Task: estimate the r²SCAN+rVV10 with HSE06 band edges result for interstitial oxygen (O_i) in monoclinic BiCuO2 (P21/m, monoclinic) (optimal growth conditions for forming the defect).
Answer: formation energy in the -1 charge state with the Fermi level at the valence band maximum 1.88 eV and formation energy in the -2 charge state with the Fermi level at the valence band maximum 3.03 eV

Q: What does hybrid DFT (HSE06) give for tetragonal Mg3SnS4 (P4/mmm, tetragonal) (+5.4% shear, axes [100] and [001])?
A: The density of states within about 0.2 eV of the Fermi energy is 0.015 states/eV per atom, the strain energy is 6.705 meV atom⁻¹ and the τ_shear is 2.022 GPa.

Task: estimate the DFT-PBEsol result for hexagonal ZrNi6Si4 (P-6m2, hexagonal).
Answer: frequency of the lowest Γ-point optical mode (negative values denote imaginary frequencies) 108.9 cm^-1, e-ph resistivity at 300 K (I ∥ ab) 55.69 μΩ cm, phonon resistivity ρph parallel to c at T = 300 K 30.15 μΩ cm, electron-phonon coupling strength λ 0.404 and average distance an electron travels between collisions at 300 K 4.818 nm

Task: estimate the r²SCAN-L result for monoclinic In5AlAs2Sb4 (Pm, monoclinic).
Answer: computed highest occupied to lowest unoccupied eigenvalue gap 0.000 eV

Q: What does TASK give for orthorhombic CrSi2 (Fddd, orthorhombic) (+1.12% shear, axes [010] and [100])?
A: The 50th-percentile optical transition energy is 3.014 eV.

Q: What does r²SCAN+rVV10 give for monoclinic SrGe2I6 (C2/m, monoclinic)?
A: The distance to the convex hull is 23 meV atom⁻¹, the atomisation energy per atom is 2.92 eV atom⁻¹, the density ρ is 4.69 g/cm³ and the formation energy E_f calculated with spin–orbit coupling (SOC) is -0.815 eV atom⁻¹.

Q: What does r²SCAN with HSE06 band edges give for interstitial vanadium in monoclinic ScVO2(SeO3)2 (P21/c, monoclinic)?
A: The E(2+/+) - E_VBM is 2.53 eV, the E_CBM - E(2+/+) is 1.42 eV, the E(+/0) - E_VBM is 2.62 eV, the E_CBM - E(+/0) is 1.34 eV, the E(0/-) - E_VBM is 2.87 eV and the E_CBM - E(0/-) is 1.09 eV.

Q: What does DFT (r2SCAN) give for tetragonal BaZn2GeSi (I4mm, tetragonal)?
A: The mean imaginary part of the interband dielectric function from 800 to 2500 nm is 14.

Q: What does r²SCAN+rVV10 give for In2SiF6 (Fmmm)?
A: The Vzz at the In nucleus is -7.20 ×10²¹ V/m², the In-site field-gradient asymmetry parameter is 0.35, the In quadrupolar coupling constant CQ (absolute value) is 134 MHz, the highest In NQR frequency is 22.2 MHz, the Vzz at the Si nucleus is 1.43 ×10²¹ V/m² and the Si-site field-gradient asymmetry parameter is 0.10.

Q: What does DFT (r2SCAN) give for tetragonal LaTiTaIr2 (I-4m2, tetragonal)?
A: The real part of the relative permittivity at 633 nm is 2.1 and the absorptive part ε2 of the complex permittivity for 633 nm light is 22.

Q: What does r²SCAN+U give for monoclinic KNiGa2(PO4)3·2H2O (C2/c, monoclinic)?
A: The root-mean-square displacement of phosphorus atoms along a at 298 K is 0.073 Å, the u_rms(P) along b at 298 K is 0.078 Å, the root mean square atomic displacement (P, ∥ c, 298 K) is 0.072 Å, the root-mean-square displacement of oxygen atoms along a at 298 K is 0.105 Å, the u_rms(O) along b at 298 K is 0.100 Å and the root mean square atomic displacement (O, ∥ c, 298 K) is 0.107 Å.

Q: What does DFT (r2SCAN) give for MoPd6Cu (P4/mmm)?
A: The hyperbolic window width is 0.00 eV and the mean imaginary part of the interband dielectric function from 800 to 2500 nm is 65.

Q: What does hybrid DFT (HSE06) give for YSc2AlN4 (R-3m)?
A: The frequency of the lowest Γ-point optical mode (negative values denote imaginary frequencies) is 138.1 cm^-1.

Task: estimate the r²SCAN+rVV10 result for an orthorhombic SrZrO3(010)/cubic Ag(100) junction (remark: it rests on a soft mode; this method missed its lab check).
Answer: film's out-of-plane static permittivity 34.4

Task: estimate the r²SCAN+rVV10 result for monoclinic AuSb5 (C2/m, monoclinic).
Answer: unscreened Drude plasma energy 7.65 eV, minimum unscreened ħω_p over polarizations 6.77 eV, first (lowest) plasmon energy 15.53 eV, LSPR quality factor −ε′/ε″ (λ = 633 nm) 1.9, total solar absorptance of an opaque surface 13 % and T_lum (film thickness 10 nm) 16 %

Q: What does r²SCAN+rVV10 with HSE06 band edges give for P-3m1 PdTe2(0001) on P3121 BaZnO2(10-10) (remark: this method failed a lab check: a barrier's change between two metals on one substrate)?
A: The n-type barrier height is 1.55 eV and the p-type barrier height is 2.43 eV.

Task: estimate the DFT (r2SCAN) result for GeWO4 (Pnna).
Answer: V/N 13.1 A^3/atom

Task: estimate the r²SCAN+rVV10 result for tetragonal Tl2POF5 (I4mm, tetragonal).
Answer: effective mass of holes in the a–b plane 0.98 m_0 and c-axis hole mass mh,c 3.6 m_0

Task: estimate the DFT (r2SCAN) result for SmNi9In2 (P4/mbm) (remark: 4f moments left out).
Answer: logarithmic volume derivative of the magnetic moment 1.82 and B 154 GPa

Q: What does r²SCAN+rVV10 with HSE06 band edges give for the tetragonal NbIr(110)/cubic BaZrO3(110) contact (remark: this method failed a lab check: a barrier's change between two metals on one substrate)?
A: The n-type barrier height is 0.536 eV and the p-type barrier height is 4.14 eV.

Task: estimate the r²SCAN+U result for Na2Cu5Si4O14 (P-1).
Answer: minimum optical vibrational frequency 92 cm^-1

Task: estimate the r²SCAN+U result for monoclinic AgNiCoF6 (C2/c, monoclinic).
Answer: distance to the convex hull 35 meV atom⁻¹ and density ρ 4.73 g/cm³

Q: What does hybrid DFT (HSE06) give for a random alloy of LaTi0.25Rh0.75O3 (Pnma)?
A: The computed energy gap is 1.12 eV.

Task: estimate the r²SCAN+U+rVV10 result for triclinic CoSb2O3Cl2 (P-1, triclinic).
Answer: E_exf per unit area 17.1 meV Å⁻², per-atom exfoliation energy 44 meV atom⁻¹, single-layer ionization energy (IE) 6.61 eV and 1L electron affinity 3.34 eV

Task: estimate the DFT (r2SCAN) result for CaRh4P2 (P42/mnm).
Answer: Vzz at the Ca nucleus 2.60 ×10²¹ V/m², Ca-site field-gradient asymmetry parameter 0.99, Ca quadrupolar coupling constant CQ (absolute value) 2.57 MHz, highest Ca NQR frequency 0.492 MHz, Vzz at the Rh nucleus -6.85 ×10²¹ V/m² and Rh-site field-gradient asymmetry parameter 0.71

Q: What does derived from HSE06, and from the study of self-trapping (r²SCAN, with the carrier's self-interaction removed), with any spin-orbit correction give for BaAg2O2 (I41/amd)?
A: The computed band gap (including any spin-orbit correction) minus the self-trapped hole level depth is 2.42 eV.

Q: What does r²SCAN+rVV10 give for an orthorhombic Sc2S3(111)/cubic LiH(100) junction?
A: The ideal work of separation (W_sep) is 0.334 J m-2, the smallest cross-interface atomic separation is 2.04 Å and the interface dipole potential step ΔV is 0.832 eV.

Task: estimate the PBE0 result for Ge on Y's site next to a vacancy of Y in cubic Y2O3 (Ia-3) (remark: the host may rearrange around Ge_Y–v_Y(+1)).
Answer: complex binding energy (isolated defects minus complex) for Ge_Y (q = +1) + Va_Y (q = 0) -> (Ge_Y-Va_Y) (q = +1) 1.18 eV

Task: estimate the r²SCAN+rVV10 result for orthorhombic Dy2S2ICl (Pmm2, orthorhombic).
Answer: hole mass along the a-axis 0.31 m_0, hole effective mass along [010] 1.6 m_0 and c-axis hole mass mh,c 17 m_0

Q: What does DFT (r2SCAN) give for orthorhombic Mg2TiO4 (Pbam, orthorhombic)?
A: The electronic contribution to the dielectric constant is 4.13, the optical index n is 2.03, the birefringence Δn is 0.276, the normal-incidence reflectance below the band gap is 0.116, the electronic dipole polarizability is 8.70 Å³ per formula unit and the highest longitudinal-optic (LO) polar mode frequency is 763 cm^-1.
In experiments on Mg2TiO4 (cubic, Fd-3m), the refractive index is 1.959 (at 589 nm).

Task: estimate the r²SCAN+rVV10 result for rhombohedral Ba3UVS6 (R-3c, rhombohedral) (T = 300 K).
Answer: lattice contribution to the thermal conductivity along a within one grain of size 100 nm 1.1 W/(m·K), κL along b in a single 100 nm grain 1.1 W/(m·K) and c-axis lattice thermal conductivity of a single 100 nm grain 1.6 W/(m·K)

Task: estimate the PBEsol+D3 result for trigonal Zn3STe2 (P3m1, trigonal) (-0.5% strain applied along the [1-100] axis).
Answer: harmonic mean of the directional hole effective masses 0.259 m_0